First-principles data

crystal & symmetry & system & method & result \\
\hline
CuBaSi$_2$P$_3$ & No. 11 & C atom occupying a P lattice site, site 2e, (x, y, z) = (0.91, 0.25, 0.37), μ limit with the lowest defect E$_{form}$ & r²SCAN with HSE06 band edges & formation energy in the 0 charge state with the Fermi level at the valence band maximum 2.92 eV; formation energy in the -1 charge state with the Fermi level at the valence band maximum 2.95 eV \\
La2SiO5 & P21/c & Zr on La's site, site 4e at 0.01 0.12 0.23, in the growth that favours it most & r²SCAN with HSE06 band edges & formation energy in the +1 charge state with the Fermi level at the valence band maximum -3.21 eV; formation energy in the 0 charge state with the Fermi level at the valence band maximum 2.05 eV; formation energy in the -1 charge state with the Fermi level at the valence band maximum 7.65 eV; formation energy in the -2 charge state with the Fermi level at the valence band maximum 13.47 eV; formation energy in the -3 charge state with the Fermi level at the valence band maximum 19.85 eV \\